Formula & Symmetry & Case & Method & Remark & Result \\
\hline
C12H14Br2SiZr & No. 15 & - & r2SCAN+rVV10 & - & distance between the nearest carbon and hydrogen atoms 1.08 Å; dNN(C–C) 1.40 Å; distance between the nearest silicon and carbon atoms 1.85 Å; distance between the nearest zirconium and carbon atoms 2.48 Å; distance between the nearest zirconium and bromine atoms 2.61 Å \\
TiAl(110) [P4/mmm] grown on SrP(10-10) [P-62m] & - & - & r2SCAN+rVV10 & this method failed a lab check: work of separation & W_sep 1.66 J/m^2 \\
ordered In0.5GaAl0.5O3 & No. 15 & temp. 300 K & r2SCAN meta-GGA & - & phonon frequency below which 50% of the heat is carried for a grain size of 100 nm 92 1/cm; phonon frequency below which 90% of the heat is carried for a grain size of 100 nm 233 1/cm \\
Mg2CaN2 & No. 164 & H_{i} defect, Δμ at the growth limit of lowest defect ΔHf & r2SCAN with HSE06 band edges & further charges may be stable & defect formation energy E^f for a mid-gap Fermi level 0.91 eV \\